Computed values

| Crystal | Space group | Case | Method | EPC constant λ |
|---|---|---|---|---|
| Ti₄SiC₃ MAX phase | - | - | linear response in r²SCAN | 0.49 |
| fluorite-type NbH2 | Fm-3m | spin-orbit: if heavy | linear response in r²SCAN | 0.45 |